Within r²SCAN+U, NaLiMnCl4 (Imma) is found to have an effective mass of electrons of 2.80 m_0. magnesium gallium aluminum selenide (MgGaAlSe4) (#82) was studied in r²SCAN+rVV10 and r²SCAN (remark: signs depend on the cell's orientation), where its piezoelectric polarisation per unit strain, e14 equals 0.15 C/m2, its piezoelectric polarisation per unit strain, e15 equals -0.03 C/m2, its piezoelectric polarisation per unit strain, e31 equals -0.03 C/m2 and its piezoelectric polarisation per unit strain, e36 equals 0.21 C/m2. Within DFT (r2SCAN), LiCe2GaS5 (Cmc21) is found to have a S 3p electron count per atom (filled states) of 4.7 and a centroid of the occupied S 3p PDOS (E_VBM = 0) of -3.20 eV. The (100) surface of K2SnBr4 (C2/m) (18.6 Å film) was studied in DFT (r2SCAN), where its surface energy equals 0.15 J/m². HfTi5 intermetallic (#71) was studied in DFT (r2SCAN), where its bulk elastic modulus equals 104 GPa. Y3Mg3RhPd2 intermetallic (#189) was studied in DFT (r2SCAN), where its Y 4d electron count per atom (filled states) equals 2.1, its Y 4d-band center vs. E_F (occupied states) equals -2.14 eV, its Rh 4d electron count per atom (filled states) equals 8.8, its Rh 4d-band center vs. E_F (occupied states) equals -2.33 eV, its Pd 4d electron count per atom (filled states) equals 9.4 and its Pd 4d-band center vs. E_F (occupied states) equals -3.50 eV. palladium gold arsenide (Pd7AuAs2) (#139) was studied in DFT (r2SCAN), where its Pd 4d electron count per atom (filled states) equals 9.2, its Pd 4d-band center vs. E_F (occupied states) equals -3.03 eV, its Au 5d electron count per atom (filled states) equals 9.7, its Au 5d-band center vs. E_F (occupied states) equals -3.92 eV, its As 4s electron count per atom (filled states) equals 1.6 and its As 4s-band center vs. E_F (occupied states) equals -12.40 eV. fcc Pd(110) grown on orthorhombic Pb3O4(100) was studied in r²SCAN+rVV10 (remark: this method failed a lab check: work of separation), where its ideal work of separation (W_sep) equals 1.39 J/m². Within DFT (r2SCAN), CaV4O6 (Cmcm) is found to have an E_form of -2.65 eV atom⁻¹. Within DFT (r2SCAN), Sc2Mg3Zn3 intermetallic (#160) is found to have an ε′(633 nm) of -0.87 and a dielectric loss factor ε″ at 633 nm wavelength of 17. CaClI3Rb2 (#71) was studied in SevenNet-l3i5 (machine-learned potential) (remark: without LO-TO splitting), where its maximum zone-center phonon frequency (no LO-TO splitting) equals 251 cm⁻¹. BaAgZn2 intermetallic (#59) was studied in DFT (r2SCAN), where its E_form equals -0.20 eV atom⁻¹.